compound	functional	vertical energy spacing from the valence band edge to the next band below [eV]
thortveitite-type indium pyrosilicate	a calculation of effective masses (r2SCAN on HSE06's structure, without spin-orbit coupling)	0.40